Q: What does PBEsol give for Ga2Al2PAs3 in Pmm2?
A: The unit cell volume is 176.9 Å³, the number of formula units Z is 1 and the volume per atom is 22.11 Å³.